Simulation summary

Formula & Space group & Method & Result \\
\hline
MgCa$_{5}$Te$_{6}$ & C2/m, #12 & r2SCAN+rVV10 & single-axis rms displacement u$_{rms}$ (Ca, 0 K) 0.055 angstrom; single-axis rms displacement u$_{rms}$ (Mg, 0 K) 0.072 angstrom; single-axis rms displacement u$_{rms}$ (Te, 0 K) 0.040 angstrom \\
ErNaO$_{2}$ & R$\bar{3}$m, #166 & DFT (r2SCAN) & single-axis rms displacement u$_{rms}$ (Na, 0 K) 0.064 angstrom; single-axis rms displacement u$_{rms}$ (Er, 0 K) 0.030 angstrom; single-axis rms displacement u$_{rms}$ (O, 0 K) 0.054 angstrom \\
ordered Mg$_{0.25}$Zn$_{0.75}$S & I$\bar{4}$2m, #121 & DFT (r2SCAN) & single-axis rms displacement u$_{rms}$ (Mg, 0 K) 0.058 angstrom; single-axis rms displacement u$_{rms}$ (Zn, 0 K) 0.048 angstrom; single-axis rms displacement u$_{rms}$ (S, 0 K) 0.050 angstrom \\
MoSnInO$_{6}$ & P4$_{2}$nm, #102 & r2SCAN+U & single-axis rms displacement u$_{rms}$ (In, 0 K) 0.032 angstrom; single-axis rms displacement u$_{rms}$ (Sn, 0 K) 0.030 angstrom; single-axis rms displacement u$_{rms}$ (Mo, 0 K) 0.030 angstrom; single-axis rms displacement u$_{rms}$ (O, 0 K) 0.054 angstrom \\
SnIn$_{2}$ZnO$_{6}$ & R3, #146 & DFT (r2SCAN) & single-axis rms displacement u$_{rms}$ (Zn, 0 K) 0.043 angstrom; single-axis rms displacement u$_{rms}$ (In, 0 K) 0.033 angstrom; single-axis rms displacement u$_{rms}$ (Sn, 0 K) 0.030 angstrom; single-axis rms displacement u$_{rms}$ (O, 0 K) 0.054 angstrom \\
In$_{5}$Y$_{3}$O$_{12}$ & Ia$\bar{3}$d, #230 & DFT (r2SCAN) & single-axis rms displacement u$_{rms}$ (Y, 0 K) 0.038 angstrom; single-axis rms displacement u$_{rms}$ (In, 0 K) 0.034 angstrom; single-axis rms displacement u$_{rms}$ (O, 0 K) 0.058 angstrom \\
AlYSe$_{3}$ & Pm, #6 & r2SCAN+rVV10 & single-axis rms displacement u$_{rms}$ (Y, 0 K) 0.043 angstrom; single-axis rms displacement u$_{rms}$ (Al, 0 K) 0.053 angstrom; single-axis rms displacement u$_{rms}$ (Se, 0 K) 0.046 angstrom \\
ordered Mg$_{0.5}$Zn$_{0.5}$F$_{2}$ & Pnc2, #30 & DFT (r2SCAN) & single-axis rms displacement u$_{rms}$ (Mg, 0 K) 0.050 angstrom; single-axis rms displacement u$_{rms}$ (Zn, 0 K) 0.042 angstrom; single-axis rms displacement u$_{rms}$ (F, 0 K) 0.060 angstrom \\